compound  space group  method  conventional cell volume (16 atoms) [Å³]
Mg₃Sn₃Zn₂O₈  No. 99  DFT (r2SCAN)  204.9
Ge4SeTe3  C2/m  DFT-PBEsol  392.0